First-principles data

magnesium orthoborate (space group Pnnm) was studied in r2SCAN, where its volume of the conventional unit cell (Z = 2) equals 203.9 Å³.
Within r2SCAN, Cu2In2SnSb (space group R3m) is found to have a volume of the conventional unit cell (hexagonal axes) of 391.4 Å³ and a number of atoms in the cell of 18.
Within r2SCAN+D3(BJ), Bi4Se3Te3 (space group R-3m) is found to have a cell volume V (hexagonal axes) of 955.4 Å³, a number of atoms in the cell of 30 and a volume per atom of 31.85 Å³.
Ba2ZrTiO6 (space group Fm-3m) was studied in CHGNet 0.3.0 (machine-learned potential), where its conventional cell volume equals 568.3 Å³, its number of formula units Z equals 4 and its volume per atom equals 14.21 Å³.
W4Nb (space group C2/m) was studied in PBE, where its unit cell volume (10 atoms) equals 164.6 Å³ and its volume per atom equals 16.46 Å³.
Within r2SCAN, Mo2Ta3Nb4 (space group P-3m1) is found to have a volume of the conventional unit cell (Z = 1) of 156.5 Å³.
AlB2AsPSb (space group Cm) was studied in PBEsol, where its unit cell volume (24 atoms) equals 415.1 Å³ and its volume per atom equals 17.30 Å³.
Within r2SCAN+U, FeB2O4 (space group P-1) is found to have a conventional cell volume (14 atoms) of 113.4 Å³.